- Ca2TeF2 (P-3m1): r²SCAN unit cell volume (5 atoms) 104.3 Å³